Calculated properties

* CuAlTe2 (space group I-42d): HSEsol cell volume V 429.1 Å³, number of atoms in the cell 16
* Ti2GeSi3 (space group C2, no. 5): MACE-MPA-0 (machine-learned potential) conventional cell volume (12 atoms) 174.3 Å³
* SnGe (space group Pmma, no. 51): DFT (r2SCAN) cell volume 115.6 Å³, number of atoms in the cell 4, volume per atom 28.89 Å³
* Sc2Si (space group Cmcm, no. 63): SevenNet-l3i5 (machine-learned potential) unit-cell volume (Z = 4) 249.4 Å³
* Mo2SiGe (space group P2_1, no. 4): DFT (r2SCAN) cell volume V 118.8 Å³, number of formula units Z 2, volume per atom 14.85 Å³
* GaAl2Te3 (space group C2/m, no. 12): HSE06+D3 unit cell volume (24 atoms) 756.7 Å³
* germanium disulfide (space group P4_2/nmc, no. 137): HSE06+D3(BJ) cell volume 127.7 Å³, number of atoms in the cell 6, volume per atom 21.28 Å³
* Al4NP2As (space group R3m, no. 160): DFT-PBE unit cell volume (hexagonal axes, Z = 3) 450.4 Å³, volume per atom 18.77 Å³
* BaScBS4 (space group P2_1/m, no. 11): DFT (r2SCAN) volume of the unit cell (Z = 2) 295.3 Å³
* Cd4As2Br3 (space group Pa-3): optB88-vdW cell volume V 2086 Å³, number of atoms in the cell 72
* LaRuAl4Ge2 (space group P4/mmm, no. 123): DFT (r2SCAN) conventional cell volume (Z = 1) 150.6 Å³
* LaNb2Al4 (space group I4/mmm, no. 139): optB88-vdW unit-cell volume 274.4 Å³, number of atoms in the cell 14
* PS2 (space group P2_1, no. 4): HSE06+D3(BJ) unit-cell volume (24 atoms) 495.8 Å³
* ScPd4Au (space group F-43m, no. 216): DFT (r2SCAN) unit cell volume (24 atoms) 398.1 Å³
* Cd2HgBeS4 (space group Pmm2): r2SCAN+SOC unit cell volume (Z = 1) 177.4 Å³
* Hf2VSe4Te2 (space group P3m1, no. 156): r2SCAN+D3(BJ) unit cell volume 230.8 Å³, number of formula units Z 1
* Ba2OTe (space group P4/nmm, no. 129): PET-OMAD-S (machine-learned potential) cell volume V 250.0 Å³, number of atoms in the cell 8
* TiSn7O16 (space group Immm, no. 71): DFT (r2SCAN) cell volume V (Z = 2) 570.2 Å³
* Hg8Zn4Se6TeS5 (space group Cm, no. 8): Stillinger-Weber (force field) volume of the conventional unit cell 1215 Å³, number of atoms in the cell 48
* CdZn (space group Pm-3m, no. 221): vdW-DF-cx cell volume V 34.61 Å³, number of atoms in the cell 2, volume per atom 17.30 Å³
* CaAgTeF (space group P4/nmm, no. 129): DFT (r2SCAN) volume of the conventional unit cell (Z = 2) 166.6 Å³, volume per atom 20.82 Å³
* AgNa7O4 (space group R-3m, no. 166): MACE-MPA-0 (machine-learned potential) cell volume (hexagonal axes, 36 atoms) 752.3 Å³
* InBiSb2Se2Te4 (space group Pm, no. 6): rVV10 unit cell volume 320.4 Å³, number of formula units Z 1
* ZrTaN2 (space group C2/m, no. 12): DFT-PBEsol unit cell volume 177.0 Å³, number of formula units Z 4
* Zr2VSi2 (space group P4/mbm): DFT-PBEsol unit cell volume 165.7 Å³, number of atoms in the cell 10, volume per atom 16.57 Å³
* CuAu2Zn (space group P4/mmm, no. 123): hybrid DFT (HSE06) volume of the conventional unit cell 61.26 Å³, number of atoms in the cell 4
* HfIn2Tl (space group I-4m2, no. 119): optB88-vdW unit cell volume 185.9 Å³, number of atoms in the cell 8, volume per atom 23.24 Å³
* La2ScFeO6 (space group Pm): DFT-PBEsol unit cell volume (10 atoms) 149.3 Å³
* BiGaWO6 (space group P312, no. 149): hybrid DFT (HSE06) conventional cell volume 114.4 Å³, number of formula units Z 1
* Ba4MnCuSi6 (space group Fmm2, no. 42): r2SCAN+rVV10 (remark: not the ground state) unit cell volume 1231 Å³, number of formula units Z 4, volume per atom 25.64 Å³
* Cs4ZnCdSb2H2 (space group Pm, no. 6): DFT (LDA) volume of the unit cell 336.9 Å³, number of formula units Z 1
* CoPt2 (space group Immm, no. 71): DFT (r2SCAN) unit cell volume 84.54 Å³, number of atoms in the cell 6